| Formula | Space group | Case | Functional | Remark | Result |
|---|---|---|---|---|---|
| amorphous Si–B–Al–O (23 at.% Si, 9.6 at.% B, 2.8 at.% Al and 64.6 at.% O) | - | - | r2SCAN+rVV10 | a learned potential made the glass; the cells have voids | harmonic c_V at 500 K 1.02 J g⁻¹ K⁻¹; harmonic c_V at 600 K 1.10 J g⁻¹ K⁻¹ |
| Ta5Nb3 | P4/mmm | - | DFT (r2SCAN) | - | modulus of rigidity (G) 52 GPa; modulus of elasticity 144 GPa |
| CuAu2F8 | P2_1/c | - | r2SCAN+U | - | E_hull 0.0 meV per atom; density 6.70 g/cm³; formation energy with SOC -1.413 eV/atom |
| In2GeTe | I-42d | p-type carriers | HSE06+SOC | - | (PF/τ)_max (300 K) 5.5 ×10¹⁰ W/(m K² s); (PF/τ)_max (600 K) 20 ×10¹⁰ W/(m K² s); (PF/τ)_max (900 K) 39 ×10¹⁰ W/(m K² s) |